DFT results

[r2SCAN] AlZnON (#29) (remark: signs depend on the cell's orientation): r33 (ionic) = 0.82 pm/V, r23 (ionic) = -0.84 pm/V, r13 (ionic) = -0.68 pm/V, r42 (ionic) = -0.41 pm/V, r51 (ionic) = -0.38 pm/V
[r2SCAN] CuZrGeP (#129): unscreened intraband plasma energy = 2.96 eV, minimum principal-axis bare plasma energy ħω_p,min = 1.86 eV, lowest plasmon excitation energy = 18.34 eV, absorptance averaged over the solar spectrum in the opaque limit = 47 %, luminous transmittance T_lum for a 10 nm thin film = 23 %, hyperbolic bandwidth = 0.00 eV
[r2SCAN] RhRu3Hf4 (#139): reflectance trough wavelength = 440 nm, R at the reflectance dip = 42 %
[r2SCAN with HSE06 band edges] orthorhombic barium silicide (#62), Si vacancy defect (Vac_Si), site 4c at 0.41 0.25 0.59: zero-phonon line energy E_ZPL for capture of an electron by the defect with charge +1 = 0.73 eV, lattice reorganization energy λ (e⁻ capture, initial q = +1) = 0.20 eV, average phonon energy for electron capture in charge state +1 = 31 meV, lower-bound estimate of the Huang–Rhys parameter S for electron trapping in charge state +1 = 6.3, classical ΔEb for nonradiative electron capture at charge +1 = 0.36 eV, photoluminescence peak energy for radiative recombination of a conduction-band electron with the defect in charge state +1 = 0.53 eV
[r2SCAN] Ca2CuZn4Ga3 (P-4m2): interband ε2 at 0.5 eV = 89, interband ε2 at 0.75 eV = 39, interband ε2 at 1 eV = 24, interband ε2 at 1.25 eV = 16, interband ε2 at 1.5 eV = 17, interband ε2 at 2 eV = 13
[r2SCAN+rVV10] amorphous Ta–Al–Nb–O (16 at.% Ta, 9.7 at.% Al, 5.6 at.% Nb and 68.7 at.% O) (remark: a learned potential made the glass): electronic dielectric constant = 3.89, static dielectric constant = 14.4
[HSE06 + SOC] BiYO3 (#62), holes: thermopower at 300 K for a doping level of 1e+18 cm⁻³ = 549 uV/K, thermopower at 300 K for a doping level of 1e+19 cm⁻³ = 352 uV/K, thermopower at 300 K for a doping level of 1e+20 cm⁻³ = 169 uV/K, thermopower at 300 K for a doping level of 1e+21 cm⁻³ = 52 uV/K
[r2SCAN+rVV10] LaHIBr (#160): conduction-band density-of-states effective mass = 2.7 m₀, NC (300 K) = 1.1e+20 cm^-3, energy distance from the lowest conduction band to the next = 0.23 eV, hole effective mass mh* = 1.5 m₀, valence band DOS mass = 4.6 m₀, valence band effective density of states Nv at 300 K = 2.5e+20 cm^-3